Li4P2PdS8 in P-1
functional: r²SCAN
electron mass (at 15° from a): 1.4 m_e
electron mass (at 22° from [01−1]): 3.4 m_e
electron mass (at 24° from [011]): 15 m_e

FePTa in Pnma
functional: HSE06
computed band gap with spin-orbit coupling: 0.00 eV

Li2VBr4 in Cmmm
functional: r²SCAN+U
volume: 23.4 Å³/atom

L12 HfPt3 in Pm-3m
functional: r²SCAN
unscreened plasma energy of free electrons: 2.32 eV
lowest plasmon: 13.57 eV
interband onset: 0.86 eV
sunlight absorbed by an opaque piece: 45 %
daylight through a 10 nm film: 15 %
mean interband ε2 from 800 to 2500 nm: 8.0

Ca2MoN4Zn in Pmn21
functional: r²SCAN
static dielectric constant: 12.9

Fm-3m VH2(110) on Pa-3 MgTe2(110)
functional: r²SCAN+rVV10
remark: this method failed a lab check: work of separation
work of separation: 1.37 J/m²

BBi3O9Te in P63, r²SCAN-relaxed geometry
functional: PBE0
computed band gap: 4.73 eV

ordered Sn0.5Si0.5O2 in Cmmm
functional: HSE06
lattice constant a: 6.241 Å
lattice constant b: 6.414 Å
lattice constant c: 2.936 Å

BaF8Mg2Sr in I-4, absolute temperature 300 K
functional: r²SCAN
median free path (heat carriers): 4.9 nm
median speed (heat carriers): 2.2 km/s
median lifetime (heat carriers): 1.9 ps

AlPb3Zr5 in P63/mcm
functional: r²SCAN
states at the Fermi level: 0.63 per eV per atom

Ba2F11Mn2Rb in I4/mmm
functional: r²SCAN+U shifted to the HSE06 gap
refractive index at 589 nm (across c): 1.53
refractive index at 589 nm (along c): 1.48

BeCd3S4 in I-42m, absolute temperature 300 K
functional: r²SCAN
cubic forces at classical thermal displacements percent of harmonic: 21
four phonon percent of heat carrying phonons scattering: 15
tunnelling percent of conductivity: 1

ordered Cd0.5Hg0.5P2 in F222
functional: r²SCAN
density: 5.373 g/cm³
mean distance to the nearest neighbour: 2.338 Å
lattice constant a: 4.502 Å
lattice constant b: 10.95 Å
lattice constant c: 10.96 Å
mean distance from P to its 4 nearest neighbours: 2.417 Å

Ba4PtO6 in R-3c
functional: r²SCAN shifted to the HSE06 gap
onset of direct absorption at 1 per μm: 3.69 eV
computed onset above band gap: 0.30 eV
onset of direct absorption at 10 per μm: 4.76 eV
direct absorption at 589 nm: 0.00 per μm
efficiency of an ideal solar cell 0.5 μm thick by direct absorption: 0.6 %

γ-O2Te, Te vacancy defect, under the most favorable growth conditions for the defect
functional: r²SCAN with HSE06 band edges
formation energy with Fermi level in mid gap: 2.87 eV

AsHSr in P21/m
functional: r²SCAN
field gradient Vzz (Sr): -0.64 ×10²¹ V/m²
field gradient's asymmetry (Sr): 0.45
quadrupole coupling size (Sr): 4.71 MHz
highest NQR line (Sr): 0.772 MHz
field gradient Vzz (As): 27.9 ×10²¹ V/m²
field gradient's asymmetry (As): 0.00